Calculated properties

Within HSE06, monoclinic Ba2ZrTe4 in P2_1/m, no. 11 is found to have a calculated energy band gap of 2.0 eV.
orthorhombic ordered Hg0.75Cd0.25Te in Pmn2_1, no. 31 was studied in GW (G0W0@HSE06), where its calculated energy band gap equals 0.4 eV.
rhombohedral Ac3Os in R-3c, no. 167 was studied in anisotropic Eliashberg theory in r2SCAN, where its anisotropic Eliashberg Tc (r2SCAN) equals 0.0 K.
cubic caesium hexafluoromanganate(IV) (Cs2MnF6) in Fm-3m, no. 225 was studied in r2SCAN+U, where its Curie–Weiss temperature equals -0.67 K.